First-principles data

r²SCAN gives Rb2Li2SiO4 (P-1) a field gradient Vzz (Si) of -1.91 ×10²¹ V/m² and a field gradient's asymmetry (Si) of 0.83.